First-principles data

formula, space group, method, electron Fröhlich parameter αe, binding energy of the electron polaron [meV], polaron mass for electrons [m_e], hole Fröhlich coupling constant, Eb (hole polaron) [meV], hole effective mass including the polaron correction [m_e]
Bi₃(TeO₆)(BO₃), P6₃, r2SCAN meta-GGA, 2.19, 118, 0.89, 2.92, 160, 2.0
Ca₂AlRhO₅, Cmc2₁, r2SCAN meta-GGA, 2.64, 177, 2.8, 3.37, 222, 5.4